Within OFR2, Ti3HfCN3 (space group P4/mmm) (ε = +4.5% along [110], all other strain components zero) is found to have a density of states within about 0.2 eV of the Fermi energy of 0.414 states/eV per atom.
Within PBEsol, WCrOs (space group Imma) (lattice parameters set to WCrFe values) is found to have a density of states within about 0.2 eV of the Fermi energy of 0.770 states/eV per atom.
Ni3In (space group Pm-3m) (under uniaxial strain of +2% in the [110] direction) was studied in r2SCAN, where its density of states within about 0.2 eV of the Fermi energy equals 0.699 states/eV per atom, its mean magnitude of the group velocity on the Fermi surface equals 2.909 10⁵ m/s, its spin polarization P close to the Fermi level equals -63.63 %, its highest spin moment of any atom equals 0.370 Bohr magnetons, its ΔE vs. the undeformed cell equals 2.999 meV atom⁻¹ and its uniaxial stress σ (positive in tension) equals 3.677 GPa.
Within BEEF-vdW, Y3Ru2In (space group P4/mmm) (-1% (110) biaxial strain) is found to have a density of states within about 0.2 eV of the Fermi energy of 0.554 states/eV per atom, a ΔE vs. the undeformed cell of 1.943 meV atom⁻¹ and a half-trace of the in-plane stress tensor (compression negative) of -1.325 GPa.
Within WC, the (10-10) surface of SrAgCu2Sb2 (space group P-3m1) (15.2 Å thick) is found to have a density of states within about 0.2 eV of the Fermi energy of 0.443 states/eV per atom.
A (001) film of Pd2Au4In3 (about 8 Å thick (on the ordered crystal's own axes), with Sn for the outermost In) was studied in HSE06, where its density of states within about 0.2 eV of the Fermi energy equals 0.289 states/eV per atom.
Within LDA, CoNiW2Sb4 (space group P-3m1) is found to have a density of states within about 0.2 eV of the Fermi energy of 0.449 states/eV per atom.
Ti3SiC (space group Pm-3m) was studied in OFR2, where its density of states within about 0.2 eV of the Fermi energy equals 0.956 states/eV per atom.